formula, symmetry, method, mean interband ε2 from 800 to 2500 nm
PtPd2Ca3, No. 65, r²SCAN, 44
Ca2GeSi, No. 38, r²SCAN, 7.1
Cu2SbTe2, P63/mmc, r2SCAN+rVV10, 47
Y5ZnTe4, I4/m, r2SCAN+rVV10, 21
TiZn3Ga3, R-3m, r²SCAN, 31
Sn3LaBa, No. 63, r²SCAN, 25
Bi2Y2Sr2P, No. 139, r2SCAN+rVV10, 6.1
FeMn, No. 129, r²SCAN, 60
BiLaSe, No. 139, r2SCAN+rVV10, 4.8
GaPdHf, No. 190, r²SCAN, 27
Cu2RuTi3, No. 123, r²SCAN, 31
LaMn2Al9, P6/mmm, r²SCAN, 34
FeTi2B2, No. 65, r²SCAN, 27
Zn12Dy, No. 139, r²SCAN, 43
Pd2RhTi2, No. 63, r²SCAN, 25
Sc6InP2S3, C2/m, r²SCAN, 20